formula & symmetry & case & theory & remark & result \\
\hline
PdCuZn6 & R-3m, no. 166 & - & DFT-r2SCAN & - & shortest Cu–Zn distance 2.55 angstrom; dNN(Zn–Zn) 2.57 angstrom; shortest Pd–Zn distance 2.62 angstrom \\
GdYPd6In & P3m1, no. 156 & - & DFT-r2SCAN & - & E_form -0.76 eV per atom \\
Au(001)/MoB2(10−14) (rhombohedral MoB2 structure) interface & - & - & r2SCAN+rVV10 & - & work of separation 2.86 J/m²; work of adhesion (capped at twice the metal surface energy) 2.79 J/m²; contact angle 0 deg; interfacial distance 1.96 angstrom \\
Nb5O9 & P-1, no. 2 & - & DFT-r2SCAN & - & DOS at the Fermi level 0.18 per eV per atom \\
Li(O2)4 & R-3m & - & DFT-r2SCAN & - & solar absorptance αs (opaque) 72 %; VLT (10 nm film) 95 %; hyperbolic window width 0.56 eV; average interband ε₂ between 800 and 2500 nm 4.6 \\
CdAlCl4 & P-1, no. 2 & - & r2SCAN+rVV10 & - & m*e (∥ layers) 0.98 m_e; electron DOS mass mde 0.82 m_e; Nc at 300 K 1.9e+19 cm^-3; gap to the next-higher conduction band 1.52 eV; effective mass of holes 6.3 m_e; in-plane hole mass 6.0 m_e \\
Si2CGe & P63mc, no. 186 & under biaxial strain of -2.25% in the (0001) plane & DFT-r2SCAN & - & theoretical E_gap 0.00 eV \\
MnRhPtAu & Pmmm, no. 47 & - & DFT-PBEsol & - & magnetic moment per atom 0.00 Bohr magnetons per atom \\
Ba7Fe5Ge2O20 & R-3m, no. 166 & - & r2SCAN+U & - & Ge 4p orbital occupancy per atom 1.0; normalized first moment of the occupied Ge 4p projected density of states about EF -4.37 eV; O 2p orbital occupancy per atom 5.2; normalized first moment of the occupied O 2p projected density of states about EF -2.74 eV \\
Sr4BiO7 & P21, no. 4 & at T = 300 K & DFT-r2SCAN & - & phonon thermal conductivity 1.5 W/(m·K); isotopically pure κph 1.5 W/(m·K); κ_lat (grain size 100 nm) 1.2 W/(m·K); phonon thermal diffusivity Dph 0.67 mm²/s; isochoric heat capacity per unit volume 2.21 MJ/(m³ K); heat-capacity-weighted mean anharmonic linewidth relative to frequency (%) 5.2 \\
Na4Sc3NpS8 & R-3m, no. 166 & 237Np Mössbauer spectrum & DFT-r2SCAN & - & Np isomer shift relative to NpAl2 15 mm/s \\
Cd3ZnTe4 & P-43m, no. 215 & In_Cd center & DD-RSH-CAM & further charges may be stable & E(+/-) - E_VBM 2.10 eV; E_CBM - E(+/-) 0.02 eV \\
CdV2Se4 & C2/m, no. 12 & - & PET-OMat-S (machine-learned potential) & - & polycrystalline shear modulus in the Voigt-Reuss-Hill approximation 18.47 GPa; polycrystalline Young's modulus (Hill) 49.43 GPa; Poisson's ratio νH in the Hill approximation 0.338; aggregate compressional wave velocity VP 3.521 km s⁻¹; isotropic aggregate VS 1.740 km s⁻¹; θD^el 212.1 K \\
BaSr2CaS4 & Cmmm, no. 65 & under biaxial strain of -1% in the (001) plane & PBEsol+D3 & - & hole effective mass mh* harmonically averaged over directions 0.482 m_e; strain energy 1.764 meV/atom; mean in-plane normal stress in the tension-positive convention -1.104 GPa \\
RhPt8Ga6 & R-3, no. 148 & - & DFT-r2SCAN & - & real part of the dielectric function at 633 nm -4.9; absorptive part ε2 of the complex permittivity for 633 nm light 18 \\
rhombohedral FeF3 & - & - & r2SCAN+U & - & elastic stiffness constant C11 65.1 GPa; elastic stiffness constant C12 -26.7 GPa; elastic stiffness constant C13 23.2 GPa; elastic stiffness constant C33 105 GPa; elastic stiffness constant C44 55.1 GPa; elastic stiffness constant C14 -26.1 GPa \\
Sc2Te3 & P-1, no. 2 & - & r2SCAN+rVV10 & - & conduction-band effective mass 0.73 m_e \\
CsNpCuPo3 & Cmcm, no. 63 & - & r2SCAN+rVV10 & - & shortest Cu–Po distance 2.71 angstrom; shortest Np–Po distance 3.11 angstrom; shortest Cs–Po distance 3.83 angstrom \\
Fr4NaHg3F12 & Im-3m, no. 229 & - & DFT-r2SCAN & - & ωp 1.25 eV; rms band velocity at the Fermi level 2.03 ×10⁵ m/s; electrical resistivity times electron MFP 68.1 ×10⁻¹⁶ Ω m²; spin polarisation of the current -100 % \\
Co3GeSi2 & P6/mmm, no. 191 & - & DFT-r2SCAN & - & mean formation energy of a set of vacancies 2.03 eV \\
Sr2Cu2ZnAl & Ibam, no. 72 & - & DFT-r2SCAN & - & interband contribution to ε2 at 3 eV 5.5; interband contribution to ε2 at 5 eV 3.5 \\
tetragonal CaCl2 & - & - & DFT-PBEsol & - & relative energy E_rel (reference: Pnnm structure) 0.730 meV/atom \\
Ta4Nb3Ru & P4/mmm & - & DFT-r2SCAN & - & optical absorption per unit volume of a small spherical particle in water between 400 and 700 nm 14 μm²/μm³; optical absorption per unit volume of a small spherical particle in water between 700 and 1350 nm 3.9 μm²/μm³ \\
In3GaSe3S & R3m & +1.5% shear strain between [1-100] and [0001] & rVV10 & - & lowest zone-center optical phonon frequency (negative if imaginary) 16.68 cm^-1 \\